Compound	Space group	Functional	Result
Na2H4InO4Br	P4/nmm, no. 129	SevenNet-l3i5+D3(BJ) (machine-learned potential)	volume of the conventional unit cell (24 atoms) 324.3 Å³; volume per atom 13.51 Å³
CaIn2O4	Pnma	HSE06	volume of the unit cell 351.4 Å³; number of formula units Z 4
NaLiK2S2	C2, no. 5	MS-PBEl	unit cell volume 333.5 Å³; number of formula units Z 2
TiSiO4	Pmn2_1, no. 31	PBE+U	cell volume 114.2 Å³; number of atoms in the cell 12
Ti6MoCu	Cmmm, no. 65	r²SCAN+SOC	cell volume V 257.8 Å³; number of formula units Z 2
Al3N2Sb	P3m1, no. 156	PBEsol	volume of the conventional unit cell (12 atoms) 181.3 Å³; volume per atom 15.11 Å³
BeCdGeS2O2	C2, no. 5	LDA	unit cell volume 214.4 Å³; number of atoms in the cell 14
SrCaAg2F8	I422, no. 97	r2SCAN	volume of the unit cell 349.6 Å³; number of formula units Z 2
CaNiAlSi2	I-4m2	MACE-MPA-0 (machine-learned potential)	unit cell volume (10 atoms) 165.7 Å³
PdPt3Ge4	Pm, no. 6	SevenNet-l3i5 (machine-learned potential)	unit cell volume (Z = 1) 135.1 Å³
Zr6IrNi6Al16	Fm-3m	PBE	volume of the unit cell 1781 Å³; number of atoms in the cell 116
Ta2PtAl3	P3m1	BLYP	volume of the conventional unit cell (6 atoms) 104.7 Å³; volume per atom 17.45 Å³
TaN	P6_3/mmc, no. 194	r²SCAN+D3(BJ)+SOC	unit cell volume (4 atoms) 41.95 Å³
Zn2Sn2PAs3	C2, no. 5	MACE-MPA-0 (machine-learned potential)	unit cell volume 406.7 Å³; number of formula units Z 2
GaIn3As4	R3m	PBE	unit-cell volume (hexagonal axes) 675.5 Å³; number of atoms in the cell 24
CaAlSi	P4/nmm, no. 129	PBEsol	volume of the unit cell 123.0 Å³; number of formula units Z 2